GaBa2O3F (space group P4/nmm) by r²SCAN => band gap pressure coefficient 79.0 meV/GPa, calculated derivative of the band gap with respect to ln V -7.39 eV, calculated dE_g^dir/d ln V -6.82 eV, bulk modulus (K) 93.6 GPa
ZnPdZr2 (space group Fm-3m) by GGA-PBEsol => wavenumber of the lowest-lying optical phonon at the Brillouin zone centre (negative if imaginary) 78.72 cm⁻¹
HfSc2MnS6 (space group R3) by r²SCAN => root mean square atomic displacement (S, ∥ c, 298 K) 0.094 Å, rms thermal displacement of S atoms normal to the c axis at 298 K 0.090 Å
SrScPt2Ga4 (space group Amm2) by r²SCAN => minimum Ga–Ga interatomic distance 2.56 Å, minimum platinum–gallium bond distance d_min 2.59 Å, minimum strontium–platinum bond distance d_min 2.90 Å, minimum scandium–platinum bond distance d_min 2.91 Å
Ta2Ir2GaSb (space group I-42d), at 600 K by r²SCAN => Λ_median of heat-carrying phonons 36 nm, median group velocity of heat-carrying phonons 2.4 km s⁻¹, median τ of heat-carrying phonons 13 ps
Sn3Au6In2Sr4Ge5 (space group Fmm2) by MS1 (remark: doubtful: it includes the strain energy of another functional's geometry) => ΔE_f -0.6 eV atom⁻¹
IrNiNa2O4 (space group P2/m) by r²SCAN+U => average net Bader charge per Na atom 0.87 e, average net Bader charge per Ni atom 1.28 e, average net Bader charge per Ir atom 1.64 e, average net Bader charge per O atom -1.17 e
Al2SrGe2O8 (space group P-3) by r²SCAN => elastic constant C15 -1.1 GPa
C16H8N4 (space group P21/c) by r²SCAN+rVV10 => C 2p orbital occupancy per atom 2.7, normalized first moment of the occupied C 2p projected density of states about the VBM -4.89 eV, H 1s orbital occupancy per atom 0.7, normalized first moment of the occupied H 1s projected density of states about the VBM -5.54 eV, N 2p orbital occupancy per atom 3.5, normalized first moment of the occupied N 2p projected density of states about the VBM -4.02 eV
EuAgIn (space group Imm2) by r²SCAN => silver electric field gradient (V_zz) 10.3 ×10²¹ V/m², Ag quadrupolar asymmetry parameter η_Q 0.28, indium electric field gradient (V_zz) 2.37 ×10²¹ V/m², In quadrupolar asymmetry parameter η_Q 0.13, magnitude of e²qQ/h at the In site 44.2 MHz, highest In NQR frequency 7.36 MHz
La2WC3 (space group Cmce) by r²SCAN => E_coh with spin-orbit coupling 6.64 eV atom⁻¹
β-MoSi2 (space group P6222) by r²SCAN + SOC (remark: The undoped crystal's own electrons and holes change the coefficient by 10 μV/K or more up to 10¹⁹ per cm³ at 300 K, up to 10²⁰ at 600 K and up to 10²⁰ at 900 K, and the second set's often at heavier doping and lower temperature too. Those values hang on the gap, and on giving electrons and holes the same relaxation time. HSE06 gives these bands a gap of 0.54 eV) => number density of carriers of each sign without doping at 300 K 1.2e+18 cm^-3, number density of carriers of each sign without doping at 600 K 1.5e+19 cm^-3, number density of carriers of each sign without doping at 900 K 5.2e+19 cm^-3
Cd3K2Te4 (space group Pnma) by HSE => calculated energy gap 2.4 eV [measured: Cd3K2Te4 (phase not stated): band gap 2.26 eV]
NbTl2SCl5 (space group I4mm) by r²SCAN+rVV10 => m_h* (ab plane) 0.73 m0, effective mass of holes in the c direction 2.1 m0
Zn4Mg8Ba (space group I4/mmm) by r²SCAN => Re(ε) at 633 nm -25, imaginary relative permittivity (2nk) at 633 nm 20
NbTi3B4 (space group Amm2) by r²SCAN => mean imaginary dielectric constant ε₂ due to interband transitions at wavelengths of 800 to 2500 nm 16